First-principles data

LiTi₈C₇O₂ (P-3m1) by DFT (r2SCAN) -> cell volume V (Z = 1) 178.7 Å³
Sn₃CSi₈ (Cm) by PET-OMAD-S (machine-learned potential) -> cell volume V (Z = 2) 503.0 Å³, volume per atom 20.96 Å³
TeO2 (Pca21) by hybrid DFT (HSE06) -> cell volume V (24 atoms) 387.4 Å³
rutile manganese(II) fluoride (P4₂/mnm) by LDA+U (remark: not the ground state) -> cell volume V 75.00 Å³, number of formula units Z 2
CdSiN₂ (I-42d) by r2SCAN+rVV10 -> cell volume V (16 atoms) 186.9 Å³
Ru₄Cu (P-3m1) by DFT (r2SCAN) -> cell volume V (10 atoms) 132.4 Å³
Li₄Mn₃NiO₈ (R-3m) by PET-OMat-S (machine-learned potential) (remark: not the ground state) -> cell volume V (hexagonal axes, 48 atoms) 441.7 Å³
HfSnS₂Se₂ (P2/m) by PET-OMat-S+D3(BJ) (machine-learned potential) -> cell volume V 142.4 Å³, number of atoms in the cell 6